DFT results

VASP (PBE) run on 30-micron 4H-GaN layer with 2E15/cm³ doping finished: breakdown voltage (BV) = 3860 V, log10 of the tunneling current density at breakdown = -1.03 A/cm², field at which the electron impact ionization coefficient reaches 10⁴ cm⁻¹ = 2.71 MV/cm, hole ionization threshold = 2.98 eV
r²SCAN+U run on orthorhombic lutetium manganite finished: formation energy = -3.00 eV per atom
r²SCAN run on NaZn₃BO₅ (P1) finished: crystallographic density Dx = 4.88 g/cm^3, signed distance to the hull of all other phases (positive above) = 98 meV/atom, cohesive energy per atom = 4.45 eV per atom
r²SCAN run on ilmenite silver bismuthate finished: compression modulus = 91 GPa